monoclinic strontium gallate [No. 14] by r2SCAN => electron Frohlich coupling 2.28, electron polaron binding 117 meV, electron polaron mass 0.59 m_e, mean longitudinal polar phonon 50 meV
(112) tetragonal Ca2Ni4ZnP3 surface [No. 115], NiP termination above Ca2Ni2ZnP by r2SCAN => work function 3.82 eV